Calculated properties

SrGeO2 (space group P21/m) by DFT-r2SCAN => conventional cell volume 145.7 Å³, number of formula units Z 2
tetragonal Li2SrSnSe4 (space group I-42m, No. 121) by r2SCAN+rVV10 => conventional cell volume 403.4 Å³, number of formula units Z 2